DFT results

[DFT (r2SCAN)] TiPtIn2 in Cmcm: cell volume V (Z = 4) = 315.5 Å³
[DFT (PBEsol)] LiCuTe in F-43m: unit cell volume = 232.8 Å³, number of atoms in the cell = 12, volume per atom = 19.40 Å³
[RPBE] α-As2Te3 (remark: it relaxed far from the starting structure): cell volume V = 851.2 Å³, number of atoms in the cell = 20, volume per atom = 42.56 Å³
[DFT (r2SCAN)] SmFe2H6 in R3m: conventional cell volume (hexagonal axes, 54 atoms) = 414.7 Å³